Calculated properties

La4ScAg3 (#47) was studied in r2SCAN, where its shear modulus of elasticity equals 17.0 GPa, its Young's modulus (Y) equals 45.5 GPa, its Poisson's ratio equals 0.34, its theoretical density equals 6.74 g/cm^3, its inverse volume compressibility equals 47.9 GPa and its universal anisotropy index A^U equals 1.1.

NbFe4Sn (#216) was studied in r2SCAN, where its shear modulus of elasticity equals 83.6 GPa, its Young's modulus (Y) equals 214 GPa, its Poisson's ratio equals 0.28, its theoretical density equals 8.53 g/cm^3, its inverse volume compressibility equals 161 GPa and its universal anisotropy index A^U equals 0.18.

Within r2SCAN, MgZr4Pd5 (#123) is found to have a shear modulus of elasticity of 16.8 GPa, a Young's modulus (Y) of 48.3 GPa, a Poisson's ratio of 0.44, a theoretical density of 8.45 g/cm^3, an inverse volume compressibility of 121 GPa and a universal anisotropy index A^U of 12.

Within r2SCAN+rVV10, CdI2-type TiTe2 is found to have a shear modulus of elasticity of 20 GPa and a Young's modulus (Y) of 50 GPa.

Within r2SCAN, LaScAgGa (F-43m) is found to have a shear modulus of elasticity of 21.4 GPa, a Young's modulus (Y) of 58.2 GPa, a Poisson's ratio of 0.36, a theoretical density of 6.32 g/cm^3, an inverse volume compressibility of 67.8 GPa and a universal anisotropy index A^U of 0.00.

DySI (#59) was studied in r2SCAN+rVV10, where its shear modulus of elasticity equals 15.4 GPa, its Young's modulus (Y) equals 37.5 GPa, its Poisson's ratio equals 0.22, its theoretical density equals 5.26 g/cm^3, its inverse volume compressibility equals 15.2 GPa and its universal anisotropy index A^U equals 3.1. Experimentally, DySI (hexagonal) has a density of 5.23 g/cm³ (X-ray density).

CsFeBP3O11 (#62) was studied in r2SCAN+U, where its shear modulus of elasticity equals 47 GPa and its Young's modulus (Y) equals 120 GPa.

Within r2SCAN, Ca2MnIr3 (R-3m) is found to have a shear modulus of elasticity of 53.3 GPa, a Young's modulus (Y) of 141 GPa, a Poisson's ratio of 0.33, a theoretical density of 11 g/cm^3, an inverse volume compressibility of 136 GPa and a universal anisotropy index A^U of 0.30.

Within LDA, W31Cd (Fm-3m) is found to have a shear modulus of elasticity of 150 GPa and a Young's modulus (Y) of 390 GPa.

Sc3Ni2Al4 (#174) was studied in r2SCAN, where its shear modulus of elasticity equals 60.1 GPa, its Young's modulus (Y) equals 152 GPa, its Poisson's ratio equals 0.26, its theoretical density equals 4.01 g/cm^3, its inverse volume compressibility equals 106 GPa and its universal anisotropy index A^U equals 2.3.

GdH2Br (#166) was studied in r2SCAN+rVV10, where its shear modulus of elasticity equals 24.6 GPa, its Young's modulus (Y) equals 61.0 GPa, its Poisson's ratio equals 0.24, its theoretical density equals 6.19 g/cm^3, its inverse volume compressibility equals 32.5 GPa and its universal anisotropy index A^U equals 4.2.

Within r2SCAN, Cu2ZrSeS2 (#12) is found to have a shear modulus of elasticity of 25.5 GPa, a Young's modulus (Y) of 67.2 GPa, a Poisson's ratio of 0.32, a theoretical density of 5.18 g/cm^3, an inverse volume compressibility of 56.7 GPa and a universal anisotropy index A^U of 1.2.